Simulation summary

| Crystal | Functional | Remark | Barrier height for holes going from the film to the substrate [eV] | Barrier height for electrons going from the substrate to the film [eV] |
|---|---|---|---|---|
| SrO(100)/HfO2(010) [Pbca] heterostructure | r²SCAN+rVV10 with HSE06 band edges | - | -0.162 | -1.40 |
| Fm-3m HoN(100) on P-3m1 ZrSe2(0001) | r²SCAN+rVV10 with HSE06 band edges | 4f levels left out | 0.69 | 0.68 |
| AlGaN2(100) [wurtzite (11-20)]/TiP2S6(100) heterostructure | r²SCAN+rVV10 with HSE06 band edges | - | -0.26 | 1.81 |
| Fddd Sc2Te3(001) on C2/m BaBiO3(10-1) | r²SCAN+rVV10 with HSE06 band edges | - | 0.79 | 0.53 |
| BAs(110)/CuInSe2(110) heterostructure | r²SCAN+rVV10 with HSE06 band edges | - | 0.51 | 1.52 |
| SrZrN2(10-14)/ZnSe(110) heterostructure | r²SCAN+rVV10 with HSE06 band edges | - | 0.614 | -0.581 |
| cubic ZnS(110)/BeS(110) heterostructure | r²SCAN+rVV10 with HSE06 band edges | - | 0.125 | -0.549 |
| F-43m BN(100) on Pbca HfO2(010) | r²SCAN+rVV10 with HSE06 band edges | - | 3.14 | 2.92 |